Simulation summary

lanthanum zinc titanate [#148] / HSE / volume of the unit cell (hexagonal axes, 30 atoms) 367.6 Å³
GaAl2P3 [#156] / PET-MAD-S 1.6 (machine-learned potential) / volume of the unit cell (Z = 1) 122.6 Å³ / volume per atom 20.43 Å³
ZrRe2 [P63/mmc] / PET-MAD-S 1.6 (machine-learned potential) / volume of the unit cell 210.2 Å³ / number of formula units Z 4
Sr3Hf2SnO9 [#164] / revPBE / volume of the unit cell (Z = 1) 217.1 Å³
SrICl [#62] / r2SCAN+rVV10 / volume of the unit cell (Z = 4) 366.7 Å³
SrCd2GeSi [Fmm2] / HSE / volume of the unit cell (20 atoms) 467.8 Å³
CaNiAuSi2 [I-4m2] / DFT-LDA / volume of the unit cell (10 atoms) 163.0 Å³
As2ScB3N6 [#156] / GFN1-xTB (tight binding) / volume of the unit cell (Z = 1) 121.7 Å³ / volume per atom 10.14 Å³
LuTi8Nb8Sb7O48 [#1] / r2SCANh / volume of the unit cell (Z = 1) 874.8 Å³
GaAl4N2P3 [I-4m2] / r2SCAN+SOC / volume of the unit cell 315.1 Å³ / number of atoms in the cell 20 / volume per atom 15.76 Å³
Na3MnCAsO7 [#11] / r²SCAN / volume of the unit cell 320.8 Å³ / number of formula units Z 2 / volume per atom 12.34 Å³
Gd3Ni13B2 [#191] / r²SCAN / volume of the unit cell 227.5 Å³ / number of formula units Z 1 / volume per atom 12.64 Å³
AcPtGa3 [#107] / r²SCAN / volume of the unit cell (Z = 2) 209.9 Å³ / volume per atom 20.99 Å³
CuTlF4 [#166] / GGA-PBEsol / volume of the unit cell (hexagonal axes, Z = 3) 232.6 Å³
NaCu4Sb2 [R-3m] / r²SCAN / volume of the unit cell (hexagonal axes) 395.9 Å³ / number of atoms in the cell 21
Fe2CoPd [#123] / EAM (force field) / volume of the unit cell 49.49 Å³ / number of atoms in the cell 4 / volume per atom 12.37 Å³